Calculated properties

r2SCAN gives Co2Gd2I (P-6m2, hexagonal) a worst-axis ρ_0λ of 128 ×10⁻¹⁶ Ω m².